DFT results

[r2SCAN+rVV10] Ba2AgSb (Amm2, #38): field gradient Vzz (Ag) = 12.8 ×10²¹ V/m², field gradient's asymmetry (Ag) = 0.18, field gradient Vzz (Sb) = -12.5 ×10²¹ V/m², quadrupole coupling size (Sb) = 164 MHz, highest NQR line (Sb) = 49.0 MHz